Task: estimate the r2SCAN result for Sc<sub>2</sub>MgRh<sub>4</sub>Al (space group P4/mmm, no. 123).
Answer: energy above hull 3 meV/atom, cohesive energy 5.40 eV/atom, states at Fermi level 0.30 per eV per atom, unenhanced Sommerfeld coefficient 5.76 mJ/(mol K²) and density 7.55 g/cm³

Task: estimate the r2SCAN result for W<sub>3</sub>MoMn<sub>8</sub> (space group P3m1, no. 156).
Answer: energy above hull 121 meV/atom, cohesive energy 4.49 eV/atom, states at Fermi level 0.88 per eV per atom, unenhanced Sommerfeld coefficient 25.0 mJ/(mol K²), density 11.58 g/cm³ and formation energy with spin-orbit coupling 0.124 eV/atom

Task: estimate the r2SCAN result for EuGa<sub>2</sub>Al<sub>2</sub> (space group I4/mmm, no. 139).
Answer: energy above hull 0.0 meV/atom, cohesive energy 3.50 eV/atom, states at Fermi level 0.29 per eV per atom, unenhanced Sommerfeld coefficient 3.45 mJ/(mol K²) and density 5.75 g/cm³

Q: What does PBEsol+DMFT give for a sheet of Ni5SiSe2 (space group I4/mmm) (2 layers)?
A: The electronic heat capacity coefficient γ is 11.520 mJ/(mol K²).